Calculated properties

Within CAM-B3LYP, O2Sn (Pbca, no. 61) (remark: doubtful: this method may have relaxed the cell to another structure than the given one) is found to have a calculated smallest direct gap of 5.469 eV. When O2Sn (P42/mnm) is measured, the band gap is 3.5 eV (approximate). Ce6O19Pa4 (Cm, no. 8) was studied in r2SCAN meta-GGA, where its cerium 5d density of states at the Fermi energy per eV per cerium atom equals 0.053, its cerium 4f density of states at the Fermi energy per eV per cerium atom equals 1.76, its protactinium 6d density of states at the Fermi energy per eV per protactinium atom equals 0.025, its protactinium 5f density of states at the Fermi energy per eV per protactinium atom equals 1.16 and its oxygen 2p density of states at the Fermi energy per eV per oxygen atom equals 0.012. spinel Mn2O4Zn was studied in HSE06 hybrid DFT, where its calculated E_g (direct) equals 3.02 eV. Experiment gives it a band gap of 1.7 eV (spinel, p-type). Within optB86b-vdW, a neutral H interstitial defect in Hf6N5 (C2/m, no. 12) (33-atom supercell) is found to have a D(E) averaged from about 0.4 eV below to about 0.4 eV above E_F of 0.341 states/eV per atom. Ta2VB6 (P6/mmm) was studied in r2SCAN meta-GGA, where its modulus of the vanadium nuclear quadrupole coupling e²Qq/h equals 1.41 MHz, its highest pure quadrupole resonance frequency of vanadium equals 0.301 MHz, its EFG V_zz (B) equals -0.25 ×10²¹ V/m², its EFG asymmetry (B) equals 0.40, its modulus of the boron nuclear quadrupole coupling e²Qq/h equals 0.242 MHz and its highest pure quadrupole resonance frequency of boron equals 0.124 MHz. Within r2SCAN meta-GGA, AlGeTa (Fdd2, no. 43) is found to have an elastic tensor component C44 of 71.3 GPa, an elastic tensor component C55 of 96.0 GPa and an elastic tensor component C66 of 74.2 GPa. Within r2SCAN meta-GGA, AlCa6Mg (I4/mmm, no. 139) is found to have a Drude plasma frequency of 3.61 eV, a Fermi-surface rms average of v_F of 4.67 ×10⁵ m/s, a figure of merit ρ_0λ of 19.0 ×10⁻¹⁶ Ω m², a minimum plasma frequency of 3.26 eV, a largest intraband plasma frequency of 4.22 eV and a resistivity × MFP along the best axis of 14.9 ×10⁻¹⁶ Ω m². Within r2SCAN+D3(BJ), Ta incorporated on the Ga sublattice in AsGa (1 of 16 replaced) (remark: doubtful: it includes the strain energy of another functional's geometry) is found to have a ΔE_sub of 2.4 eV. Within r2SCAN meta-GGA, Hf2Ni9Zr (P4/mmm, no. 123) is found to have a volume-specific absorption cross-section σ_abs/V of a small sphere in H₂O (400–700 nm) of 7.8 μm²/μm³ and a volume-specific absorption cross-section σ_abs/V of a small sphere in H₂O (700–1350 nm) of 1.5 μm²/μm³. Within r2SCAN meta-GGA, Rb2Sb2STe3 (P1) is found to have a calculated electronic band gap of 1.5 eV. Within PBEsol on HSE06 bands, electrons in the conduction band of 1T-S2Sn (remark: The power factor isn't converged with the carriers' mesh of wavevectors) is found to have a total density-of-states effective mass at 300 K of 1.8 m_0, an effective DOS at 300 K of 5.8 ×10¹⁹ per cm³, a S (model, 1e18 cm⁻³, 300 K) of -510 μV/K, a PF_max (model, 300 K) of 12 μW/(cm K²), a high-frequency dielectric constant ε_∞ of 6.70 and a static dielectric constant ε_0 of 13.7. spinel Cr2NiO4 (Fd-3m, no. 227) was studied in r2SCAN+U, where its calculated E_g (direct) equals 2.36 eV. Experiment gives Cr2NiO4 (Fd-3m) an optical gap of 1.8 eV (spinel, ceramic, 298 K, UV-Vis absorption).